[r2SCAN meta-GGA] CuPdSi2Y in #119: intraband plasma frequency Ω_p = 5.5 eV, rms Fermi velocity = 0.78 ×10⁶ m/s, total DOS at the Fermi level (both spins) = 0.32 per eV per atom, λ = 0.30, transport e-ph coupling strength (λ_tr) = 0.31, λ_tr-weighted median phonon energy = 17 meV
[PBEsol + SOC] AsSc4Te3 in #65: plasma frequency along the a axis = 2.7 eV, plasma frequency along the b axis = 3.2 eV, ħω_p,c = 3.5 eV
[r2SCAN meta-GGA] AlNiTb in #189: intraband plasma frequency Ω_p = 3.7 eV, rms Fermi velocity = 0.35 ×10⁶ m/s, total DOS at the Fermi level (both spins) = 0.73 per eV per atom, λ = 0.50, transport e-ph coupling strength (λ_tr) = 0.52, λ_tr-weighted median phonon energy = 13 meV
[PBEsol + SOC] Au2LaSi2 in #139: plasma frequency along the a axis = 4.7 eV, ħω_p,c = 4.7 eV